DFT results

Compound  Space group  System  Functional  Result
orthorhombic NbCoP  Pnma, #62  -  r²SCAN  relative change in cell parameter a (%) for a relative volume change of 1% 0.33; percent change in lattice parameter b per 1% change in volume 0.31; percentage change in lattice constant c for a volume change of 1% 0.35
triclinic AmZr7O16  P1, #1  -  r²SCAN  average volume per atom 12 Å3/atom
rhombohedral CaY2Ni9  R3m, #160  -  r²SCAN  average QTAIM atomic volume of Ca 12.0 Å³; average QTAIM atomic volume of Y 14.5 Å³; average QTAIM atomic volume of Ni 14.2 Å³
Pb2Sn2HgS5  Cm  +1.5% biaxial strain in the (010) plane  HSE  average volume per atom 27 Å3/atom